Calculated properties

formula, space group, system, functional, result
Li3YAc2Se6, #12, -, r2SCAN+rVV10 shifted to the HSE06 gap, "refractive index at 589 nm in a direction 9° from the a axis 2.59; refractive index along the b axis at 589 nm 2.63; refractive index (589 nm, nearly ⊥ ab plane) 2.72"
Cs2BeF4, P21/c, -, DFT (r2SCAN), energy above the ground-state hull 23 meV per atom; cohesive energy E_c 4.53 eV/atom; D_calc 4.08 g/cc
ScTiZn6, #187, -, DFT (r2SCAN), theoretical energy gap 0.00 eV
RbAgMgSnO4, #14, -, DFT (r2SCAN), average volume per atom 13.9 Å^3/atom
Sc2Ir5GeSi2, P4/mbm, -, DFT (r2SCAN), reflectivity at 450 nm 43 %; reflectivity at 550 nm 47 %; reflectivity at 633 nm 52 %; reflectivity at 650 nm 54 %
Mn2Pd6Au, Fmmm, -, DFT (r2SCAN), largest on-site spin moment (sphere-integrated) 4.17 μ_B
Ta2CrB6, #191, -, DFT (r2SCAN), reflectivity at 450 nm 54 %; reflectivity at 550 nm 58 %; reflectivity at 633 nm 62 %; reflectivity at 650 nm 63 %
Rb2MgCl2Br2(100), #139, film 7.5 angstroms in thickness, hybrid DFT (HSE06), theoretical smallest direct gap 4.825 eV